DFT results

- Mg2Se4Sn in Pnma: r²SCAN+rVV10 volume 25.0 Å³/atom
- Ca2Ru3O8 in R-3m: DFT-r2SCAN volume 12.6 Å³/atom
- β1-Cu3Al in Fm-3m: AM05 volume 12.0 Å³/atom
- Cr2GaC (chromium gallium carbide) in P63/mmc: r²SCAN+D3 volume 11.7 Å³/atom